DFT results

[WC] monoclinic ordered Zr2Fe2Al0.5Ga0.5 (space group C2/m): volume of the conventional unit cell (20 atoms) = 314.8 Å³, volume per atom = 15.74 Å³
[DFT (PBE)] monoclinic La4S5O (space group Cm): volume of the conventional unit cell = 516.7 Å³, number of atoms in the cell = 20, volume per atom = 25.83 Å³
[DFT (PBEsol)] rhombohedral La3O (space group R-3c): volume of the conventional unit cell (hexagonal axes, 24 atoms) = 625.7 Å³
[PET-OMAD-S (machine-learned potential)] tetragonal Au2RhTa (space group P4/mmm) (remark: doubtful: it relaxed to a cell whose proportions differ from the given one's by over 8%): volume of the conventional unit cell = 63.90 Å³, number of formula units Z = 1
[HSE06+D3(BJ)] trigonal W3TiS5Te3 (space group P3m1): volume of the conventional unit cell (Z = 1) = 230.0 Å³
[DFT (PBEsol)] C54 Al2Ru: volume of the conventional unit cell = 328.8 Å³, number of atoms in the cell = 24, volume per atom = 13.70 Å³
[DFT-LDA] triclinic CuPS4 (space group P-1): volume of the conventional unit cell (Z = 2) = 255.3 Å³
[r2SCAN+rVV10] tetragonal Cu3SbSe4 (space group I-42m): volume of the conventional unit cell = 356.8 Å³, number of formula units Z = 2, volume per atom = 22.30 Å³